AcCuCl4 in I41/a by r2SCAN+rVV10 -> mn* parallel to the (001) plane 0.91 m_0, electron effective mass along the c axis 2.8 m_0